* Ga3CuLu (P4/nmm): r2SCAN meta-GGA total magnetic moment 0.00 μB per formula unit